First-principles data

crystal  space group  method  permittivity at 633 nm (ε1)  permittivity at 633 nm (ε2)
AsBiSn2  R-3m  r²SCAN+rVV10  -36  21
Al5Ga2La2  P4/mmm  r2SCAN  1.4  43
Mg3Si3Sr  Cmcm  r2SCAN  16  11
ZrNiCu  I4mm  r2SCAN  18  23